At the r²SCAN level, copper(II) metaphosphate (space group C2/c, #15) shows a largest atomic magnetic moment of 0.75 Bohr magnetons, a saturation magnetisation μ_0M_s of 0.00 T and a FM stabilisation energy against the most favourable competing order of -1.6 meV per magnetic atom.